First-principles data

Ca$_2$YZn$_3$ (space group P4/mmm, #123) | r2SCAN meta-GGA | D(E$_F$): 0.59 per eV per atom